Calculated properties

r2SCAN predicts that monoclinic SrN3Br in P21/m (cell parameters taken from SrN3Cl) has a static εr of 7.4.